- HfO2 in Pca21, F on O's site next to Mg on Hf's site: hybrid DFT (HSE06) (remark: the host may rearrange around F_O–Mg_Hf(+2); a lower state of F_O–Mg_Hf(+2) may be missing; shallow levels aren't counted) highest stable charge 2 e